DFT results

cubic Hf₄O (space group Pm-3m) by r²SCAN+SOC => density of states within about 0.4 eV of the Fermi energy 0.673 states/eV per atom
D022 VAl3 (space group I4/mmm), Hg substituting for Al (site 2 of 2), 1 in 27 by DFT-LDA => density of states within about 0.4 eV of the Fermi energy 0.349 states/eV per atom